FeV2O4 (Fd-3m) by optB88-vdW → unit-cell volume (Z = 8) 590.2 Å³
LaTi2PdIr (I4mm) by MACE-MPA-0 (machine-learned potential) → conventional cell volume 207.5 Å³, number of atoms in the cell 10, volume per atom 20.75 Å³
Na4In2H (Cmmm) by DFT-r2SCAN → volume of the unit cell (14 atoms) 334.7 Å³
M-YTaO4 (C2/c) by SevenNet-l3i5 (machine-learned potential) → volume of the unit cell 303.3 Å³, number of atoms in the cell 24
Ba5Sb4 (Cmce) by PET-OMAD-S (machine-learned potential) → cell volume V (Z = 4) 1425 Å³
Lu2AsTe (P63/mmc) by r2SCAN+rVV10 → unit cell volume 197.6 Å³, number of formula units Z 2, volume per atom 24.70 Å³
Pb4S3Se (I4/mmm) by r2SCAN+SOC → unit cell volume 435.3 Å³, number of formula units Z 2
V2O3F (Imma) by r2SCAN+U → cell volume V (Z = 4) 252.0 Å³
CuCdAlTe3 (Cm) by HSE06+D3 → unit cell volume (12 atoms) 341.6 Å³
AgCu2Bi (Pmmn) by DFT-HSE06 → conventional cell volume (8 atoms) 144.7 Å³
cubic CsSnCl3 (Pm-3m) by r2SCAN+D4 → conventional cell volume 170.5 Å³, number of formula units Z 1, volume per atom 34.09 Å³
Sb4Se3 (R-3m) by rev-vdW-DF2 → unit cell volume (hexagonal axes, 21 atoms) 593.8 Å³